Calculations on the O_i-W_Hf complex in m-HfO2 with r2SCAN meta-GGA (remark: W_Hf–O_i(+2) is lower with its parts further apart) yield a transition level above valence band (+2/0) of 0.94 eV.